Computed values

formula  symmetry  theory  result
PbSr2S3  Immm  r2SCAN+rVV10  unit cell volume (12 atoms) 323.3 Å³
TiBi2O5  Cmc21  r2SCAN  volume of the unit cell (Z = 4) 496.0 Å³; volume per atom 15.50 Å³